Task: estimate the PBEsol+DMFT at 600 K with a fixed double counting, paramagnetic result for TiV2Ge in P4_2/mmc (double counting: fixed, bands: pbesol, kelvin: 600).
Answer: paramagnetic DMFT band gap 0.0 eV, ratio of the DMFT effective mass to the band mass 1.41, Sommerfeld coefficient γ per formula unit from DMFT 26.0 mJ/(mol K²), maximum persistent local moment μ_loc (one Cartesian component, paramagnetic DMFT) 0.52 μB and largest DMFT instantaneous on-site magnetic moment (z component) 1.97 μB

Q: What does r2SCAN meta-GGA give for Ga2Al4O8(O2) in Pnnm?
A: The shortest O–O distance is 1.45 angstrom, the minimum Al–O interatomic distance is 1.73 angstrom and the minimum Ga–O interatomic distance is 1.78 angstrom.

Q: What does r²SCAN+rVV10 give for calcium orthostannate (Ca2SnO4) in Pbam?
A: The ΔHf is -2.8 eV/atom.

Q: What does r²SCAN with HSE06 band edges give for O vacancy in Ni2Sc2O7 in Fd-3m (site 48f at 0.34 0.12 0.12)?
A: The unpaired-spin count for q = +2 is 0.00, the unpaired-spin count for q = +1 is 1 and the unpaired-spin count for q = 0 is 2.

Q: What does r2SCAN meta-GGA give for HfTi4In5 in P4/mmm?
A: The plasma frequency ωp is 2.80 eV, the RMS Fermi velocity is 3.49 ×10⁵ m/s, the product of electrical resistivity ρ and carrier mean free path λ is 24.7 ×10⁻¹⁶ Ω m², the minimum plasma frequency is 1.96 eV, the ωp,max is 3.14 eV and the best-axis ρλ is 19.3 ×10⁻¹⁶ Ω m².

In the lab, Nb2N (hexagonal, P63/mmc) shows a band gap of 0 eV (a metal, no gap).
Q: What does r2SCAN meta-GGA give for diniobium nitride (Nb2N) in P-3m1?
A: The calculated electronic band gap is 0.0 eV.

Task: estimate the the study of a defect (r²SCAN, against HSE06's band edges) result for an interstitial copper atom (Cu_i) in Bi12SnO20 in I23.
Answer: E_f(defect) at EF = (EV + EC)/2 for the most favorable chemical potentials 1.05 eV and Cu_i formation energy (EF at midgap, elemental Cu reference) 1.05 eV

Q: What does r2SCAN meta-GGA give for Ti6TaBi in Amm2 (remark: metallic, and in good metals electrons carry most of the heat)?
A: The K/G is 2.75, the longitudinal sound velocity is 4.63 km/s, the sound velocity vT (shear mode) is 2.29 km/s, the average speed of sound is 2.57 km/s, the TD is 290 K and the minimum lattice contribution to the thermal conductivity is 0.74 W/(m·K).

Q: What does r2SCAN meta-GGA give for WMo3 in Pm-3n?
A: The free-carrier plasma energy without interband screening is 4.71 eV, the ħω of the lowest plasmon is 10.97 eV, the plasmonic FOM (−Re ε/Im ε) at 633 nm is 0.27, the solar-weighted absorptance of an optically thick sample is 31 %, the T_lum (film thickness 10 nm) is 13 % and the ⟨ε2^inter⟩ (800–2500 nm) is 76.

Task: estimate the rev-vdW-DF2 result for rock-salt ScS in Fm-3m (-2.25% uniaxial strain along [001]).
Answer: softest optical mode frequency at q = 0 (negative if unstable) 312.1 cm^-1

Experiment gives SnO2 (rutile, P42/mnm) a formation enthalpy of -2.006 eV/atom.
Q: What does r2SCAN meta-GGA give for tin dioxide (SnO2) in C2/m?
A: The ΔHf is -1.8 eV/atom.

Task: estimate the HISS result for the (11-20) surface of FrYO2 in P63/mmc (5.3 Å film).
Answer: surface ionisation energy 3.9 eV

Task: estimate the HSE06 hybrid DFT result for La2NiPdO6 in R-3.
Answer: calculated electronic band gap 2.9 eV

Q: What does r2SCAN meta-GGA give for Cu4NiSi2S7 in P1 (at 600 K)?
A: The size of cubic forces relative to harmonic forces in per cent for classical thermal motion is 29 and the four-phonon percentage of the total scattering rate of heat-carrying phonons is 22.

Task: estimate the r2SCAN meta-GGA result for TlPTeO5 in P-1.
Answer: average phonon frequency of the Tl atoms 46 cm^-1, average phonon frequency of the P atoms 623 cm^-1, average phonon frequency of the Te atoms 176 cm^-1 and average phonon frequency of the O atoms 465 cm^-1

Task: estimate the r2SCAN meta-GGA result for MgWRh2 in P4/mmm (remark: the crystal is unstable).
Answer: exothermicity of the reaction with Mg(s) 1.05 eV per Mg atom

Q: What does HSE06 hybrid DFT give for AuSn2As3 in Cc?
A: The calculated fundamental gap including spin–orbit effects is 0.00 eV.

Task: estimate the r2SCAN meta-GGA result for a neutral vacancy on the gallium sublattice (VGa) in Hf6IrGa2 in I4/mcm.
Answer: change in total supercell magnetisation on introducing a vacancy 0.00 μB

Task: estimate the r2SCAN meta-GGA result for Y3S4 in Cmmm.
Answer: elastic constant C44 37.3 GPa, elastic constant C55 59.9 GPa and elastic constant C66 33.5 GPa

Q: What does r2SCAN meta-GGA give for Ti4Ga5Sn in P4/m?
A: The elastic constant C11 is 200 GPa, the elastic constant C12 is 58.8 GPa, the elastic constant C13 is 80.9 GPa, the elastic constant C33 is 190 GPa, the elastic constant C44 is 91.9 GPa and the elastic constant C66 is 64.5 GPa.

Task: estimate the HSEsol result for BaInGa2Ge in Imm2.
Answer: V/N 24 A^3/atom

Task: estimate the r2SCAN meta-GGA result for LuAP perovskite.
Answer: number of 2p electrons per oxygen atom in filled states 5.1 and VBM-referenced center of mass of the occupied O 2p partial DOS -2.18 eV

As measured, Fe3Pt (Pm-3m) has a saturation moment per atom of 2.2 μB (Cu3Au (L1_2) type, ordered, extrapolated to 0 K, magnetization).
Task: estimate the r2SCAN meta-GGA result for L12 Fe3Pt in Pm-3m.
Answer: magnetic moment 2.4 μB per atom

Task: estimate the r²SCANh result for Cu6Cd5PtAl6S18 in Cm.
Answer: V/N 20 A^3/atom